First-principles data

Formula; Space group; Method; Result
VZn3; Pm-3m; LDA; volume of the conventional unit cell (4 atoms) 51.07 Å³
HfPdAgAl; F-43m; LAK; "volume of the conventional unit cell 282.3 Å³; number of atoms in the cell 16"